{"formula": "trigonal BaMnIrO₆", "sg": "#149", "xc": "r2SCAN+U", "NN Mn–O separation [Å]": 1.90, "NN Ir–O separation [Å]": 1.93, "NN Ba–O separation [Å]": 2.67}
{"formula": "monoclinic LiBaAlP₂", "sg": "#12", "xc": "r2SCAN", "NN Al–P separation [Å]": 2.36, "NN Li–P separation [Å]": 2.43, "NN Ba–P separation [Å]": 3.17}
{"formula": "tetragonal La₂Ag₄InSn₃", "sg": "#115", "xc": "r2SCAN", "NN Ag–Sn separation [Å]": 2.66, "NN Ag–In separation [Å]": 2.81, "NN La–Sn separation [Å]": 3.45}
{"formula": "orthorhombic RbMgGaF₆", "sg": "#74", "xc": "r2SCAN", "NN Ga–F separation [Å]": 1.87, "NN Mg–F separation [Å]": 1.94, "NN Rb–F separation [Å]": 2.90}
{"formula": "tetragonal DyFe₄Ge₂", "sg": "#136", "xc": "r2SCAN", "NN Fe–Ge separation [Å]": 2.43, "NN Dy–Ge separation [Å]": 2.96}
{"formula": "rhombohedral CsK₂Mg₃H₉", "sg": "#166", "xc": "r2SCAN", "NN Mg–H separation [Å]": 1.96, "NN Cs–H separation [Å]": 2.98, "NN K–H separation [Å]": 3.00}
{"formula": "monoclinic CuNiV₄O₁₂", "sg": "#5", "xc": "r2SCAN+U", "NN V–O separation [Å]": 1.64, "NN Cu–O separation [Å]": 1.95, "NN Ni–O separation [Å]": 1.98}
{"formula": "SrMgRh", "sg": "P4/nmm", "xc": "r2SCAN", "NN Mg–Rh separation [Å]": 2.71, "NN Sr–Rh separation [Å]": 3.19}
{"formula": "La4SbTe7", "sg": "P-4m2", "xc": "r2SCAN+rVV10", "NN Sb–Te separation [Å]": 3.18, "first-neighbor distance r(Te–Te) [Å]": 3.18, "NN La–Te separation [Å]": 3.30}
{"formula": "monoclinic NiPdO₃", "sg": "#15", "xc": "r2SCAN+U", "NN Ni–O separation [Å]": 1.89, "NN Pd–O separation [Å]": 1.96}
{"formula": "tetragonal SrLaTi₂O₆", "sg": "#121", "xc": "r2SCAN+U", "NN Ti–O separation [Å]": 1.98, "NN La–O separation [Å]": 2.53, "NN Sr–O separation [Å]": 2.59}
{"formula": "trigonal CaAgAu₂Zn₂", "sg": "#164", "xc": "r2SCAN", "NN Au–Zn separation [Å]": 2.59, "NN Ag–Zn separation [Å]": 2.87, "NN Ca–Au separation [Å]": 3.17}